r2SCAN+rVV10 predicts that C12H10I3N2Sb in P-1 has a m_h* (15° from c*) of 3.7 m0, a hole effective mass along a direction 18° from [1−10] of 5.9 m0 and a hole effective mass along a direction 24° from [110] of 13 m0.

r2SCAN meta-GGA predicts that K2PbP4O12 in I-4 has a m_h (∥ ab) of 2.1 m0 and a hole mass parallel to the c-axis of 1.7 m0.

r2SCAN+U gives SrFe2O(BO3)2 in R32 a m_h (∥ ab) of 8.0 m0 and a hole mass parallel to the c-axis of 33 m0.

r2SCAN meta-GGA predicts that augelite Al2(PO4)(OH)3 has a m_h* along b of 2.1 m0, a hole effective mass at 8° from the a axis of 3.9 m0 and a m_h* (8° from c*) of 25 m0.